Calculated properties

Compound  Symmetry  Case  Theory  Remark  Result
Li4 N2 O1  P4/mmm  -  r2SCAN meta-GGA  -  density 1.80 g/cc; decomposition energy ΔE<sub>d</sub> (compound minus competing phases) 101 meV atom⁻¹; cohesive energy 3.65 eV atom⁻¹
Ca1 H4 N12 P6  Cmce  -  r2SCAN meta-GGA  -  ΔE<sub>hull</sub> 0.0 meV atom⁻¹; cohesive energy 4.56 eV atom⁻¹; density 2.80 g/cc
glassy Si-Al-O-N (cation ratio Si:Al = 51:49, N/(N+O) = 0.06)  -  -  r2SCAN with HSE06's shift  a learned potential made the glass  calculated optical band gap (Tauc) 5.997 eV; index of refraction (n) for 633 nm light 1.577
Cd1 Cu2 Se3 Sn1 Te1  Cm  holes in the valence band  r2SCAN+SOC  The undoped crystal's own electrons and holes change the coefficient by 10 μV/K or more up to 10¹⁹ per cm³ at 300 K, up to 10²⁰ at 600 K and up to 10²⁰ at 900 K, and the second set's often at heavier doping and lower temperature too. Those values, of which some even have their sign reversed, hang on the gap, and on giving electrons and holes the same relaxation time. r2SCAN usually makes a gap too narrow. HSE06 gives these bands a gap of 0.53 eV  max. power factor/τ (T = 300 K) 9.9 ×10¹⁰ W/(m K² s); max. power factor/τ (T = 600 K) 33 ×10¹⁰ W/(m K² s); max. power factor/τ (T = 900 K) 56 ×10¹⁰ W/(m K² s)